Simulation summary

Crystal, Symmetry, Method, Result
NbCrW₂Os₁₂, No. 156, MACE-MPA-0 (machine-learned potential), conventional cell volume 234.7 Å³; number of formula units Z 1
Hg₇O₆Cl₂, No. 2, r2SCAN+D4, conventional cell volume (15 atoms) 282.3 Å³
MnZnO2, P-4m2, r2SCAN+rVV10, conventional cell volume (4 atoms) 49.69 Å³
Sr₂SeS, No. 123, r2SCAN+D3(BJ), conventional cell volume 115.2 Å³; number of formula units Z 1
Zr₃Te₂S₄, No. 156, r2SCAN+rVV10, conventional cell volume (Z = 1) 229.5 Å³; volume per atom 25.50 Å³
Li₂HgSiTe₄, No. 121, r2SCAN+rVV10, conventional cell volume 479.0 Å³; number of atoms in the cell 16
CuIn4AlTe8, P-42m, r2SCAN+D3(BJ)-ATM, conventional cell volume (14 atoms) 472.2 Å³
rock salt AgCl, No. 225, BLYP, conventional cell volume (Z = 4) 191.0 Å³
SrTiO₃, No. 38, CHGNet 0.3.0 (machine-learned potential), conventional cell volume (Z = 2) 123.5 Å³
HgMo6S8, R-3, r2SCAN meta-GGA, "conventional cell volume (hexagonal axes, Z = 3) 841.1 Å³"
LiSrLa₃FeO₈, No. 38, r2SCAN+U, conventional cell volume (Z = 2) 367.1 Å³
Na₂Ca₃Si₃O₁₀, No. 15, r2SCAN meta-GGA, conventional cell volume 944.6 Å³; number of atoms in the cell 72; volume per atom 13.12 Å³
InF₃, No. 167, r2SCAN meta-GGA, "conventional cell volume (hexagonal axes, Z = 6) 355.4 Å³; volume per atom 14.81 Å³"
InZrTaN₄, No. 62, r2SCAN meta-GGA, conventional cell volume 336.8 Å³; number of formula units Z 4
Ce15B8N25, R-3c, PBE+D3, "conventional cell volume (hexagonal axes, 288 atoms) 3522 Å³; volume per atom 12.23 Å³"
LiBiS2, Pnma, r2SCAN meta-GGA, conventional cell volume 379.2 Å³; number of formula units Z 4; volume per atom 23.70 Å³
Cd4ZnHgSSe5, P1, DFT (PBE), conventional cell volume 675.2 Å³; number of atoms in the cell 24
Ag₃SbTe₃, No. 161, HSE06 hybrid DFT, "conventional cell volume (hexagonal axes, Z = 6) 1245 Å³"
Li2GeO3, Cmc21, r2SCANh, conventional cell volume (Z = 4) 251.3 Å³
orthorhombic CuS, Cmcm, r2SCAN meta-GGA, conventional cell volume 401.5 Å³; number of formula units Z 12
In₆Te₄SeS₃, No. 1, PET-OMat-S (machine-learned potential), conventional cell volume 392.1 Å³; number of formula units Z 1
Nb₁₂AuAl₃, No. 47, r2SCAN meta-GGA, conventional cell volume 280.0 Å³; number of formula units Z 1
cubic ScN, -, r2SCAN meta-GGA, conventional cell volume (Z = 4) 91.72 Å³
Zr2TaWSi2, Pmn21, r2SCAN meta-GGA, conventional cell volume (Z = 2) 208.4 Å³; volume per atom 17.36 Å³